Computed values

PtGe2 (Pnnm) by r2SCAN meta-GGA -> λ 0.454, mean free path le of conduction electrons at 300 K 6.818 nm
orthorhombic Ga₂InAgLa (Imm2) by r2SCAN meta-GGA -> λ 0.293, mean free path le of conduction electrons at 300 K 11.94 nm